Calculated properties

VHf2S6 (space group No. 162); r²SCAN+rVV10; volume of the conventional unit cell (Z = 1) 187.8 Å³
Hg4Se3S (space group No. 8); MACE-MPA-0 (machine-learned potential); unit cell volume (16 atoms) 481.1 Å³
Th5GeSe4 (space group No. 71); r²SCAN+rVV10; conventional cell volume (20 atoms) 528.0 Å³
ScTa2C2N (space group No. 129); r²SCAN+rVV10; unit cell volume 133.0 Å³; number of atoms in the cell 12
tetragonal MoSi2; PET-MAD-S 1.6 (machine-learned potential); unit cell volume 79.72 Å³; number of formula units Z 2
TiH3 (space group No. 225); r²SCAN; cell volume V (Z = 4) 89.28 Å³
AuCu4Sn3 (space group No. 25); HSE06; conventional cell volume (Z = 1) 147.4 Å³
MnTiGeO5 (space group No. 2); r²SCAN+U; unit cell volume (16 atoms) 193.8 Å³
HfTa2TiSe8 (space group No. 8); r²SCAN+D3(BJ); unit-cell volume 545.1 Å³; number of formula units Z 2; volume per atom 22.71 Å³
Y2GaN3 (space group No. 71); rev-vdW-DF2; unit cell volume (12 atoms) 157.3 Å³
BaAu2Zn2 (space group No. 139); r²SCAN; unit cell volume (10 atoms) 228.8 Å³; volume per atom 22.88 Å³
NaBiO2 (space group No. 13); r²SCAN; cell volume (16 atoms) 249.6 Å³
Na2Sr3PbO6 (space group No. 12); r²SCAN; volume of the conventional unit cell 361.4 Å³; number of atoms in the cell 24
TiPtCuAl (space group F-43m); r²SCAN; conventional cell volume 228.4 Å³; number of formula units Z 4
VSiC2 (space group No. 186); r²SCAN; conventional cell volume (8 atoms) 87.37 Å³
C15H13N3O4 (space group No. 4); r²SCAN+rVV10; conventional cell volume (70 atoms) 655.9 Å³
bcc Sr; LDA; cell volume (2 atoms) 92.12 Å³; volume per atom 46.06 Å³
MnFe2Pt3 (space group No. 123); PET-OMat-S (machine-learned potential) (remark: not the ground state); cell volume V 87.49 Å³; number of atoms in the cell 6; volume per atom 14.58 Å³
LiHf2N3 (space group P-3m1); r²SCAN; unit cell volume (6 atoms) 69.30 Å³
RbLiMg2Bi2 (space group No. 129); HSEsol; unit cell volume 361.0 Å³; number of atoms in the cell 12
MoPt2Co (space group No. 123); EAM (force field); unit-cell volume (4 atoms) 57.00 Å³
Nb2RuAg (space group No. 123); PET-OMat-S (machine-learned potential); unit-cell volume 66.66 Å³; number of formula units Z 1
PbHfS3 (space group Pm-3m); HSE06; volume of the unit cell (5 atoms) 119.8 Å³
La2N3H3 (space group No. 62); r²SCAN; unit cell volume (Z = 4) 383.7 Å³
CdHgZnTe3 (space group No. 44); PBEsol; volume of the conventional unit cell (12 atoms) 385.7 Å³
LiNb3O2N2 (space group No. 194); r²SCAN; cell volume 162.2 Å³; number of formula units Z 2
GaAl4PAs4 (space group No. 8); GAM; conventional cell volume 466.5 Å³; number of formula units Z 2
Pd6In (space group No. 148); HISS; cell volume V (hexagonal axes, 21 atoms) 330.2 Å³
Li2O2 (space group No. 71); r²SCAN; unit-cell volume (Z = 6) 196.1 Å³
stishovite (SiO2); PBEsol; volume of the conventional unit cell (Z = 2) 47.20 Å³
Pt5InGe (space group P4/mmm); PET-OMAD-S (machine-learned potential); unit cell volume 112.6 Å³; number of atoms in the cell 7; volume per atom 16.08 Å³
CuAu2Zn3 (space group P4/mmm); PBEsol; unit cell volume 85.98 Å³; number of formula units Z 1